[GGA-PBE] orthorhombic Ge2HfO8Ti (space group Immm): cell volume V = 259.2 Å³, number of atoms in the cell = 24
[r²SCAN] tetragonal Au3Mn (space group I4/mmm): unit cell volume (Z = 4) = 271.7 Å³
[r2SCAN-L] tetragonal MoPd4 (space group I4/m): unit cell volume = 151.2 Å³, number of atoms in the cell = 10
[r2SCAN+rVV10] hexagonal As3LaMg3 (space group P6_3/mmc): cell volume (Z = 2) = 353.6 Å³
[LDA] monoclinic Mo2NbW (space group P2/m): volume of the unit cell = 62.09 Å³, number of formula units Z = 1
[SevenNet-l3i5 (machine-learned potential)] cadmium germanium phosphide chalcopyrite: cell volume V (16 atoms) = 370.8 Å³
[TPSS] CuPt-ordered As2GaIn (space group R3m): volume of the conventional unit cell (hexagonal axes) = 315.3 Å³, number of atoms in the cell = 12
[MACE-MPA-0 (machine-learned potential)] tetragonal lanthanum nickel borocarbide (LaNi2B2C) (space group I4/mmm): cell volume V = 141.7 Å³, number of atoms in the cell = 12
[HSE] cubic PdPtZr6 (space group Pm-3): unit cell volume (8 atoms) = 161.9 Å³
[GGA-PBEsol] cubic BaCrO6SrTa (space group F-43m) (remark: not the ground state): cell volume = 497.3 Å³, number of formula units Z = 4
[MACE-MPA-0 (machine-learned potential)] tetragonal O4TiZr (space group I-4m2): volume of the unit cell = 161.0 Å³, number of atoms in the cell = 12
[GGA-PBEsol] cubic AlMgRh2 (space group Fm-3m): unit-cell volume (Z = 4) = 219.0 Å³, volume per atom = 13.69 Å³
[GGA-PBEsol] tetragonal Ca2PtSe (space group P4/mmm): unit cell volume = 98.56 Å³, number of formula units Z = 1
[MACE-MPA-0 (machine-learned potential)] hexagonal Al3LaPd2 (space group P6/mmm): conventional cell volume = 114.2 Å³, number of formula units Z = 1
[GGA-PBEsol] ZnIn (space group Pm-3m): volume of the unit cell (2 atoms) = 40.54 Å³
[r²SCAN] orthorhombic KS3ScZn (space group Cmcm): unit-cell volume (Z = 4) = 543.6 Å³, volume per atom = 22.65 Å³
[GGA-PBEsol] monoclinic Al2GaLi3O6 (space group C2/m): cell volume V = 199.8 Å³, number of atoms in the cell = 24, volume per atom = 8.325 Å³
[WC] YScGa6 (space group P4/mmm): unit cell volume = 143.2 Å³, number of atoms in the cell = 8
[SOGGA11] TaMo5 (space group C2/m): volume of the conventional unit cell = 191.4 Å³, number of atoms in the cell = 12
[GFN1-xTB (tight binding)] rhombohedral As2Ga7P5 (space group R3m): cell volume V (hexagonal axes) = 961.0 Å³, number of atoms in the cell = 42
[r²SCAN] tetragonal Au2O4Zn (space group I4_1/amd): unit-cell volume (28 atoms) = 396.5 Å³
[r²SCAN] tetragonal MoO4Sn (space group I4_1md): unit cell volume = 282.5 Å³, number of formula units Z = 4
[r2SCANh] rhombohedral Ca2LuNbO6 (space group R3): unit cell volume (hexagonal axes, Z = 3) = 392.7 Å³, volume per atom = 13.09 Å³
[optB88-vdW] MgHfIr2 (space group Fm-3m): volume of the unit cell = 260.7 Å³, number of atoms in the cell = 16, volume per atom = 16.30 Å³
[PET-OMat-S (machine-learned potential)] hexagonal Co2In (space group P6_3/mmc): unit-cell volume = 84.81 Å³, number of atoms in the cell = 6
[PET-OMat-S (machine-learned potential)] trigonal NbO6Zr2 (space group P-3m1): cell volume V (Z = 1) = 99.11 Å³
[r2SCAN+rVV10] wurtzite-stannite Ag2HgS4Sn: unit cell volume = 388.8 Å³, number of atoms in the cell = 16, volume per atom = 24.30 Å³
[HSEsol] CsGeI3 (space group R3m): unit-cell volume (hexagonal axes, Z = 3) = 623.1 Å³
[PET-OMAD-S (machine-learned potential)] La4Sb3As (space group Pm-3m): cell volume (8 atoms) = 264.4 Å³
[MACE-MPA-0 (machine-learned potential)] YInAl6O12 (space group P1): volume of the conventional unit cell (Z = 1) = 222.2 Å³
[r2SCAN+SOC] ZrMoC2 (space group R3m): unit-cell volume (hexagonal axes) = 140.0 Å³, number of formula units Z = 3, volume per atom = 11.67 Å³
[r²SCAN] DyCoC2 (space group Amm2): cell volume = 94.72 Å³, number of formula units Z = 2, volume per atom = 11.84 Å³